DFT results

According to the study of a defect (r2SCAN, along one configuration coordinate), a Ca dopant on a Ga site in gallium aluminum nitride (GaAl7N8) (space group Cm) has a FWHM of the defect emission band at 300 K of 0.57 eV and a Huang-Rhys factor of the defect of 9.5.
At the the study of a defect (r2SCAN, along one configuration coordinate) level, a Pt dopant on an Ag site in wurtz-stannite Ag2CdSiS4 shows a FWHM of the defect emission band at 300 K of 0.40 eV and a Huang-Rhys factor of the defect of 26.9.
According to the study of a defect (r2SCAN, along one configuration coordinate), a Tl dopant on a Mg site in zincblende MgS has a FWHM of the defect emission band at 300 K of 0.49 eV and a Huang-Rhys factor of the defect of 22.3.